Computed values

Fe15O16 in P-1
functional: r2SCAN+U+rVV10
net magnetic moment: 0.00 μB per formula unit

Sr2CuInO4 in P21/c
functional: r²SCAN
net magnetic moment: 0.00 μB per formula unit

MnMgY$_2$O$_6$ in P2$_1$/c, no. 14
functional: r2SCAN+U
remark: the magnetic order is undecided
net magnetic moment: 3.0 μB per formula unit

SnVS$_4$ in P-3m1, no. 164
functional: rev-vdW-DF2
remark: another spin order may be lower
net magnetic moment: 1.00 μB per formula unit

Li12BaCa4 in P-6m2
functional: r²SCAN
net magnetic moment: 0.00 μB per formula unit

SnAuLa in P6$_3$mc, no. 186
functional: r2SCAN+rVV10
net magnetic moment: 0.00 μB per formula unit

KGeSb in Pnma, no. 62
functional: r2SCAN+rVV10
net magnetic moment: 0.00 μB per formula unit

Ta37Se30 in Pm
functional: r2SCAN+D4
remark: the magnetic order is undecided
net magnetic moment: 0.65 μB per formula unit